First-principles data

Calculations on trigonal Hf2Ni4GaAl [P-3m1, trigonal] with DFT-r2SCAN yield an energy above the hull (EAH) of 0.0 meV per atom, a cohesion energy of 5.35 eV/atom, a DOS(EF) of 0.58 per eV per atom, an unrenormalized Sommerfeld coefficient γ0 of 10.96 mJ/(mol K²), a density ρ of 10.09 g/cc and a formation energy E_f calculated with spin–orbit coupling (SOC) of -0.635 eV/atom.

Calculations on monoclinic Zr3O3N2 [Cm, monoclinic] with DFT-r2SCAN yield a phonon contribution to the entropy (T = 50 K) of 6.4 J/(mol K), a phonon contribution to the entropy (T = 100 K) of 30.4 J/(mol K), a phonon contribution to the entropy (T = 200 K) of 89.6 J/(mol K), a phonon contribution to the entropy (T = 298 K) of 142.4 J/(mol K), a phonon contribution to the entropy (T = 600 K) of 260.8 J/(mol K) and a phonon contribution to the entropy (T = 1000 K) of 357.6 J/(mol K).

Calculations on SbAs3 [Pmmn] with DFT-r2SCAN yield a cohesion energy of 2.75 eV/atom, a DOS(EF) of 0.07 per eV per atom, an unrenormalized Sommerfeld coefficient γ0 of 0.64 mJ/(mol K²), a density ρ of 5.89 g/cc and a formation energy E_f calculated with spin–orbit coupling (SOC) of 0.039 eV/atom.

Calculations on rhombohedral CoAuSe2 [R-3m, rhombohedral] with DFT-r2SCAN yield an energy above the hull (EAH) of 0.0 meV per atom, a cohesion energy of 3.56 eV/atom, a DOS(EF) of 0.05 per eV per atom, an unrenormalized Sommerfeld coefficient γ0 of 0.44 mJ/(mol K²), a density ρ of 8.71 g/cc and a formation energy E_f calculated with spin–orbit coupling (SOC) of -0.250 eV/atom.

With DFT-r2SCAN, we obtain for trigonal Ba21Al40 [P31m, trigonal] an energy above the hull (EAH) of 0.0 meV per atom, a cohesion energy of 3.35 eV/atom, a DOS(EF) of 0.39 per eV per atom, an unrenormalized Sommerfeld coefficient γ0 of 55.5 mJ/(mol K²) and a density ρ of 3.91 g/cc.

Calculations on orthorhombic LaMnN2 [Pmmn, orthorhombic] with DFT-r2SCAN yield a CV,m at 50 K of 13.2 J/(mol K), a CV,m at 100 K of 37.6 J/(mol K), a CV,m at 200 K of 68.4 J/(mol K), a CV,m at 298 K of 82.4 J/(mol K), a CV,m at 600 K of 94.4 J/(mol K) and a CV,m at 1000 K of 98.0 J/(mol K).

With DFT-r2SCAN, we obtain for Zr2Sn [Pnma] an energy above the hull (EAH) of 35 meV per atom, a cohesion energy of 5.41 eV/atom, a DOS(EF) of 0.78 per eV per atom, an unrenormalized Sommerfeld coefficient γ0 of 5.49 mJ/(mol K²), a density ρ of 7.46 g/cc and a formation energy E_f calculated with spin–orbit coupling (SOC) of -0.529 eV/atom.

Calculations on tetragonal Ti3Sn [I4/mmm, tetragonal] with DFT-r2SCAN yield an energy above the hull (EAH) of 27 meV per atom, a DOS(EF) of 0.64 per eV per atom, an unrenormalized Sommerfeld coefficient γ0 of 6.08 mJ/(mol K²), a density ρ of 5.99 g/cc and a formation energy E_f calculated with spin–orbit coupling (SOC) of -0.317 eV/atom. In the lab, Ti3Sn (P63/mmc) shows a density of 6 g/cm³.